Within PBEsol, Cd₅Ga₂Mg (Amm2) is found to have a unit cell volume of 325.0 Å³ and a number of formula units Z of 2.
AlIn₃N₆Sc₂ (P2/m) was studied in r²SCAN, where its cell volume (Z = 1) equals 139.4 Å³.
Within r²SCAN, Cd2SbBr2 (P21/c) is found to have a unit cell volume of 649.6 Å³ and a number of formula units Z of 4.
Ba₂InO₄ (I4/mmm) was studied in PBEsol, where its unit cell volume equals 232.0 Å³, its number of atoms in the cell equals 14 and its volume per atom equals 16.57 Å³.
AgGaSc (P6₃/mmc) was studied in r²SCAN, where its unit-cell volume equals 110.3 Å³ and its number of formula units Z equals 2.
Within PBEsol, BaSc₂Zn₂ (Cmmm) is found to have a volume of the unit cell (Z = 2) of 256.6 Å³ and a volume per atom of 25.66 Å³.
MnNiRuSn (F-43m) was studied in r²SCAN, where its cell volume V (Z = 4) equals 232.5 Å³.
BiCsF₆KRb (R3) was studied in PBEsol+D3(BJ), where its cell volume V (hexagonal axes) equals 614.8 Å³ and its number of formula units Z equals 3.
Hf₂O₈TiZr (P1̄) was studied in optB88-vdW, where its unit cell volume equals 147.0 Å³ and its number of formula units Z equals 1.
BSi₂Ti₆ (P6̄2m) was studied in r²SCAN, where its conventional cell volume equals 131.2 Å³ and its number of atoms in the cell equals 9.
CaCd₂Sb₂ (P3̄m1) was studied in r²SCAN, where its unit cell volume equals 145.1 Å³, its number of atoms in the cell equals 5 and its volume per atom equals 29.01 Å³.
Within r²SCAN, Fe₁₀ScSi₂ (Immm) is found to have a volume of the conventional unit cell (Z = 2) of 324.2 Å³.
Within r²SCAN, Ba4Bi3MgO12 (Im-3m) is found to have a unit cell volume of 614.4 Å³, a number of atoms in the cell of 40 and a volume per atom of 15.36 Å³.
Within r2SCAN+U, CsNiO₉P₃ (R3) is found to have a volume of the unit cell (hexagonal axes, 42 atoms) of 676.2 Å³.
GaIrTiZn (F4̄3m) was studied in PBEsol, where its volume of the conventional unit cell equals 226.7 Å³, its number of formula units Z equals 4 and its volume per atom equals 14.17 Å³.
Hf₃MnP₄ (P3m1) was studied in SevenNet-l3i5 (machine-learned potential), where its unit cell volume equals 132.5 Å³, its number of atoms in the cell equals 8 and its volume per atom equals 16.57 Å³.